First-principles data

Q: What does r2SCAN+U give for the (111) facet of Sr2CrMoO6 (strontium chromium molybdenum oxide) (C2/m) (top layer 2 O, then O, from the bulk band edges)?
A: The surface electron affinity is 3.8 eV.

Task: estimate the HSE result for the (0001) facet of C18H6Ca3O12 (R-3) (top layer Ca, then 3 O, from the bulk band edges).
Answer: surface electron affinity 3.8 eV

Q: What does r²SCAN give for the (0001) facet of YScO3 (yttrium scandium oxide) (R-3) (top layer Sc, then 3 O, from the bulk band edges)?
A: The surface electron affinity is -0.8 eV.

Task: estimate the r²SCAN result for the (110) facet of Ag3PO4 (I-42m) (top layer half a layer of Ag, then O, from the bulk band edges).
Answer: surface electron affinity 5.9 eV

Task: estimate the HSE result for the (121) facet of BeCdSn2As4 (beryllium cadmium tin arsenide) (I-4) (top layer half a layer of As, then Sn, from the bulk band edges).
Answer: surface electron affinity 4.0 eV

Q: What does r²SCAN give for the (100) facet of double perovskite Ba2ZnMoO6 (top layer O, then 2 Ba, from the bulk band edges)?
A: The surface electron affinity is 1.5 eV.

Q: What does r²SCAN give for the (100) surface of HgS (P42/mnm) (14.3 Å film)?
A: The surface electron affinity is 5.2 eV.

Q: What does WC give for the (010) surface of Al5NAs4 (Cm) (7.7 Å film)?
A: The surface electron affinity is 4.1 eV.

Task: estimate the r²SCAN result for the (110) facet of CuAlSeS (Cc) (top layer Cu, then Se and Cu, from the bulk band edges).
Answer: surface electron affinity 3.3 eV

Q: What does HISS+SOC give for the (100) facet of CaGa2SiN4 (I-42m) (12.3 Å thick film)?
A: The surface electron affinity is 4.5 eV.

Q: What does HSE give for the (110) facet of Hg2SnSiP4 (I-4) (top layer P, then HgSn, from the bulk band edges)?
A: The surface electron affinity is 4.2 eV.

Task: estimate the r²SCAN result for an atomically thin sheet of 4H-AgI (3 layers thick).
Answer: surface electron affinity 3.8 eV

Task: estimate the HSE result for the (110) facet of cubic Sc2O3 (Ia-3) (top layer Sc, then 3 O, from the bulk band edges).
Answer: surface electron affinity 0.8 eV

Task: estimate the HSE result for the (0001) facet of RbK2TbV2O8 (P-3m1) (top layer half a layer of Rb, then O, from the bulk band edges) (remark: 4f levels left out).
Answer: surface electron affinity 2.0 eV

Q: What does r2SCAN+rVV10 give for the (001) facet of BaAu2Se2 (barium gold selenide) (I41/amd) (top layer Se, then half a layer of Ba and 2 Au, from the bulk band edges)?
A: The surface electron affinity is 3.1 eV.

Task: estimate the HSE result for the (001) surface of Na2Gd2Ti3O10 (I4/mmm) (ending in Na over O, from the bulk band edges).
Answer: surface electron affinity 2.1 eV